Task: estimate the HSE result for triclinic Pb$_4$Rb$_2$O$_7$ (001) (P$\bar{1}$) (terminated by 2 O, with Pb$_2$O beneath, from the bulk band edges).
Answer: surface electron affinity 3.74 eV

Q: What does r²SCAN give for monoclinic RuGaCa$_2$O$_6$ (10$\bar{1}$) (P2$_1$/c) (terminated by half a plane of O, with half a plane of O and O beneath, from the bulk band edges)?
A: The surface electron affinity is 5.04 eV.

Q: What does HSE give for monoclinic W$_2$CoCl$_{10}$ (001) (Cc) (terminated by 5 Cl, with CoW$_2$ beneath, from the bulk band edges)?
A: The surface electron affinity is 5.91 eV.

Task: estimate the HSE result for monoclinic Mo$_3$Bi$_{10}$O$_{24}$ (100) (C2) (BiO-terminated, with O beneath, from the bulk band edges).
Answer: surface electron affinity 2.88 eV

Q: What does HSE give for tetragonal AlZn$_2$AgS$_4$ (110) (I$\bar{4}$2m) (AgAlS$_2$-terminated, with S beneath, from the bulk band edges)?
A: The surface electron affinity is 3.55 eV.

Task: estimate the r²SCAN result for monoclinic Al$_6$AsSb$_5$ (100) (C2) (19.3 Å thick).
Answer: surface electron affinity 4.18 eV

Q: What does r²SCAN give for a (110) slab of tolovkite (IrSbS) (S-terminated, with Ir beneath, from the bulk band edges)?
A: The surface electron affinity is 3.82 eV.

Task: estimate the mTASK result for cubic ZrCs$_2$Cl$_6$ (111) (Fm$\bar{3}$m) (12.0 Å thick).
Answer: surface electron affinity 2.14 eV

Q: What does HSE give for the (10-1) surface of alpha-LaS2 (P21/c) (ending in La over S, from the bulk band edges)?
A: The surface electron affinity is 3.63 eV.

Task: estimate the HISS result for tetragonal MgLiFrTe$_2$ (100) (I$\bar{4}$m2) (13.9 Å thick).
Answer: surface electron affinity 2.56 eV

Q: What does HSE give for the (10-10) surface of NiSnTeO6 (P-31c) (ending in NiO2 (out of NiTeO4) over TeO2 (out of NiTeO4) and Sn2O4, from the bulk band edges)?
A: The surface electron affinity is 6.01 eV.

Task: estimate the HSE result for cubic Zn$_4$B$_6$O$_{12}$Se (100) (I$\bar{4}$3m) (terminated by half a plane of B, with 2 Zn beneath, from the bulk band edges).
Answer: surface electron affinity 2.26 eV

Task: estimate the LDA result for a sheet of In2SeS (two layers, parallel, S over a hollow) (remark: doubtful).
Answer: electron affinity 4.66 eV

Task: estimate the HSE result for monoclinic V$_2$Bi$_4$O$_{11}$ (111) (Cm) (terminated by half a plane of O, with Bi and Bi beneath, from the bulk band edges).
Answer: surface electron affinity 2.48 eV

Q: What does HSE give for tetragonal Ba$_5$Sb$_2$OSe (001) (P4/mmm) (BaSe-terminated, with Ba beneath, from the bulk band edges)?
A: The surface electron affinity is 2.40 eV.

Task: estimate the HSE result for the (101) surface of chalcopyrite AgGaS2 (I-42d) (ending in S over Ga, from the bulk band edges).
Answer: surface electron affinity 4.35 eV